Simulation summary

At the MACE-MPA-0 (machine-learned potential) level, Au2ZnSnSe4 [I-42m, No. 121] shows a unit-cell volume (Z = 2) of 431.5 Å³.
According to PBEsol, Cs2Ni3S4 [Fmmm, No. 69] has a unit cell volume of 846.7 Å³ and a number of formula units Z of 4.
According to r2SCAN, Sc3Ni7P4 [C2/m, No. 12] has a cell volume of 353.6 Å³, a number of atoms in the cell of 28 and a volume per atom of 12.63 Å³.
According to PBEsol, simple cubic Sn has a unit cell volume of 27.93 Å³, a number of atoms in the cell of 1 and a volume per atom of 27.93 Å³.
At the MACE-MPA-0+D3(BJ) (machine-learned potential) level, fergusonite YNbO4 [C2/c] shows a unit cell volume of 302.2 Å³ and a number of formula units Z of 4.
According to PBEsol, BaGa2Te4 [Cccm, No. 66] has a unit cell volume of 950.8 Å³, a number of formula units Z of 4 and a volume per atom of 33.96 Å³.
According to GFN1-xTB (tight binding), C7Sn [Cm, No. 8] (remark: doubtful: it relaxed to a cell whose proportions differ from the given one's by over 8%) has a unit cell volume of 145.1 Å³ and a number of formula units Z of 2.
According to PBE, khatyrkite (CuAl2) has a cell volume V of 178.9 Å³ and a number of formula units Z of 4.